DFT results

According to r²SCAN, CaNiAl in Pbcm has a volume of 19.1 Å3/atom. According to r²SCAN, SrAl4(1 0 1) surface in I4/mmm (terminated by Sr over Al and, on the other side, terminated by Al over Al and Al) has an averaged surface energy E_surf of 0.97 J/m2 and an average of the principal surface stresses (mean of both faces, tension positive) of 0.7 N/m. According to r²SCAN, NaPt2Cu3 in Cmmm has a ρ_calc of 10.63 g/cm³, a cohesive energy (E_coh) of 4.16 eV atom⁻¹ and an electronic DOS g(EF) of 0.446 per eV per atom. At the r²SCAN level, europium fluorochloride in P4/nmm shows a high-frequency edge of the phonon DOS of 365 cm⁻¹, a maximum ωLO(Γ) of 365 cm⁻¹, an average phonon wavenumber of 171 cm⁻¹, a Debye temperature ΘD based on the mean phonon frequency ⟨ω⟩ of 328 K, a largest frequency gap in the phonon band structure of 0 cm⁻¹ and a ZPVE of 31.8 meV atom⁻¹. At the r²SCAN level, Ag3MgF7 in C2/m shows a net magnetization of 0.00 μB/atom. At the r2SCAN+U level, Magnéli phase Ti6O11 in P-1 shows a ⟨q_Bader⟩(Ti) of 2.29 e and a ⟨q_Bader⟩(O) of -1.25 e. At the r²SCAN level, Yb2RhRuO6 in C2/m shows a DOS at the Fermi level (SOC included) of 0.88 per eV per atom. According to r²SCAN, Ba2LaB18 in P4/mmm has a B 2p orbital occupancy per atom of 2.5 and an occupied B 2p band centre relative to EF of -5.04 eV. According to r2SCAN+SOC, Ni8Si in I4/mmm has a magnetocrystalline anisotropy energy per unit volume of -0.52 MJ/m³, a magnetocrystalline anisotropy (MCA) of -0.039 meV per magnetic atom and a μ₀M_spin of 0.51 T. According to r²SCAN, Sc3TiAl8 in R3m has an electric field gradient Vzz at Ti of -0.09 ×10²¹ V/m², an asymmetry parameter η of the Ti EFG tensor of 0.00, a Ti quadrupolar coupling constant CQ (absolute value) of 0.510 MHz and a max. NQR freq. (Ti) of 0.109 MHz. At the PET-OMat-S+D3(BJ) (machine-learned potential) level, Ba2SeH2 in I4/mmm (+1% biaxial strain in the (100) plane) shows a lowest optical-branch frequency at the BZ center (negative for an imaginary mode) of 67.57 cm⁻¹. At the r2SCAN+SOC level, YBSe3 in P2_1/c shows a spin-splitting energy ΔE (VB) of 0.00 meV, a valence-band spin-splitting coefficient α of 0.00 eV Å, a spin-splitting energy ΔE (CB) of 0.00 meV and a CB spin-splitting coefficient α of 0.00 eV Å. At the r2SCAN with HSE06 band edges level, the Al_Ge defect in chalcopyrite zinc germanium arsenide in I-42d shows a transition level ε(0/−) measured from the VBM of 0.01 eV and a transition level ε(0/−) measured down from the CBM of 1.02 eV. According to r²SCAN, K2Ce(NO3)6 in P2_1/c has a m*h,b of 32 m0. According to r2SCAN+rVV10, Ca5As8 in C2/m has an As–As nearest-neighbor distance of 2.38 angstrom and a closest Ca–As contact distance of 3.00 angstrom. At the r²SCAN level, Hf on Al's site next to N on O's site in theta-Al2O3 in C2/m (remark: the host may rearrange around Hf_Al–N_O(+3)) shows a transition level ε(3+/2+) measured from the VBM of -0.86 eV. At the r²SCAN level, ScCr6P4 in P-6m2 shows a Sc 3d orbital occupancy per atom of 1.9, an occupied Sc 3d band centre relative to EF of -3.05 eV, a Cr 3d orbital occupancy per atom of 5.1, an occupied Cr 3d band centre relative to EF of -2.44 eV, a P 3p orbital occupancy per atom of 3.9 and an occupied P 3p band centre relative to EF of -4.64 eV. According to r2SCAN+U, MgFe4(PO4)4 in P-1 has a C44 of 23.7 GPa, a C55 of 31.5 GPa, a C66 of 17.7 GPa, a C14 of 11.2 GPa, a C15 of -9.2 GPa and a C16 of 1.8 GPa. At the r²SCAN level, NbZn2 in P6_3/mmc shows an average QTAIM atomic volume of Nb of 16.7 Å3 and an average QTAIM atomic volume of Zn of 13.8 Å3. At the r2SCAN+U level, SrMn6O11 in Cmc2_1 shows a ratio of bulk modulus to shear modulus of 2.47, a longitudinal sound velocity vL of 7.15 km s⁻¹, a sound velocity vT (shear mode) of 3.67 km s⁻¹, an average sound velocity of 4.11 km s⁻¹, a characteristic Debye temperature Θ of 557 K and an amorphous limit of the lattice thermal conductivity of 1.7 W/(m·K). According to r2SCAN+rVV10, AuSn2Bi in R3m has a real permittivity ε′ at 633 nm of -23 and an imaginary dielectric function ε2(633 nm) of 18. At the HSE06 level, Cu(VO)2(PO4)2 in P2_1/c shows a theoretical min. direct gap of 2.77 eV. According to r2SCAN+rVV10, amorphous Ti65Ga13La12Hf10 oxide (remark: a learned potential made the glass) has a Cahill-Pohl minimum thermal conductivity at room temperature of 1.1 W/(m·K), a glass-limit thermal conductivity from Cahill's formula for T ≫ ΘD of 1.3 W/(m·K), a P-wave velocity VP of 5.67 km s⁻¹ and a shear sound velocity of 3.06 km s⁻¹. At the r2SCAN+SOC level, p-type transport in vanadium(V) oxide in Pnma shows a S (300 K, doping 1e+18 cm⁻³) of 746 μV K⁻¹, a S (300 K, doping 1e+19 cm⁻³) of 547 μV K⁻¹, a S (300 K, doping 1e+20 cm⁻³) of 350 μV K⁻¹ and a S (300 K, doping 1e+21 cm⁻³) of 159 μV K⁻¹. According to r²SCAN, HfZr5 in Cmmm has an imaginary dielectric function ε2 (interband only) at 3 eV of 16 and an imaginary dielectric function ε2 (interband only) at 5 eV of 7.4. At the r²SCAN level, LiAg3Ir2O6 in C2/m shows a mean on-site interatomic force constant (IFC) for Li of 36 N/m, a mean on-site interatomic force constant (IFC) for Ag of 121 N/m, a mean on-site interatomic force constant (IFC) for Ir of 571 N/m and a mean on-site interatomic force constant (IFC) for O of 203 N/m. According to r²SCAN, orthorhombic SRO has a closest Ru–O contact distance of 1.99 angstrom and a closest Sr–O contact distance of 2.50 angstrom. At the HSE06 level, Na3TaNb2O6 in P63/mmc shows a theoretical min. direct gap of 2.24 eV. At the r2SCAN+SOC level, conduction electrons in TeSe2 in P2_1 (remark: The undoped crystal's own electrons and holes change the coefficient by 10 μV/K or more up to 10¹⁹ per cm³ at 900 K, and the second set's often at heavier doping and lower temperature too. Those values hang on the gap, and on giving electrons and holes the same relaxation time. r2SCAN usually makes a gap too narrow. HSE06 gives these bands a gap of 1.25 eV) shows a maximum PF/τ at room temperature with a Seebeck coefficient of at least 100 μV/K in magnitude of 14 ×10¹⁰ W/(m K² s). At the HSE06 level, the Mg_Ga–V_Ga center in wurtzite gallium nitride (remark: Mg_Ga–v_Ga can rearrange into a lower defect) shows an Eb (Fermi level in the middle of the gap, positive means attraction) of -0.14 eV. At the r²SCAN level, Y2MgGe2 in P4/mbm shows a median phonon energy weighted by contribution to the resistivity at 77 K of 17 meV. At the r²SCAN level, TaNbNiPt in P4mm shows a DOS at the Fermi level of 0.50 per eV per atom.